Within r2SCAN+rVV10, orthorhombic Ag2SbTe3 [Immm] is found to have a single-crystal elastic constant C44 of 16.5 GPa, a single-crystal elastic constant C55 of 32.9 GPa and a single-crystal elastic constant C66 of 17.5 GPa.
Within r2SCAN+rVV10, orthorhombic AgBi2SnSe5 [Cmc2_1] is found to have a single-crystal elastic constant C44 of 14.7 GPa, a single-crystal elastic constant C55 of 4.0 GPa and a single-crystal elastic constant C66 of 7.9 GPa.
Within r2SCAN, monoclinic LaCrO4F [C2/m] is found to have a single-crystal elastic constant C46 of 1.2 GPa.
Within r2SCAN+rVV10, orthorhombic SrBi2S4 [Cmcm] is found to have a single-crystal elastic constant C44 of 20.5 GPa, a single-crystal elastic constant C55 of 21.6 GPa and a single-crystal elastic constant C66 of 45.4 GPa.
Within r2SCAN, monoclinic Sc8FeCu2 [C2/m] is found to have a single-crystal elastic constant C44 of 43.9 GPa, a single-crystal elastic constant C55 of 28.5 GPa, a single-crystal elastic constant C66 of 49.6 GPa, a single-crystal elastic constant C15 of 0.0 GPa, a single-crystal elastic constant C25 of 2.2 GPa and a single-crystal elastic constant C35 of -4.8 GPa.
trigonal BiTeI [P3m1] was studied in r2SCAN+rVV10, where its single-crystal elastic constant C11 equals 50.0 GPa, its single-crystal elastic constant C12 equals 14.4 GPa, its single-crystal elastic constant C13 equals 10.7 GPa, its single-crystal elastic constant C33 equals 25.0 GPa, its single-crystal elastic constant C44 equals 9.3 GPa and its single-crystal elastic constant C14 equals -5.0 GPa.
Within r2SCAN+rVV10, monoclinic CuSiF6·4H2O [P2_1/c] is found to have a single-crystal elastic constant C46 of -0.8 GPa.
Within r2SCAN, Y2ZnIn3 [Pmm2] is found to have a single-crystal elastic constant C44 of 47.7 GPa, a single-crystal elastic constant C55 of 52.9 GPa and a single-crystal elastic constant C66 of 55.8 GPa.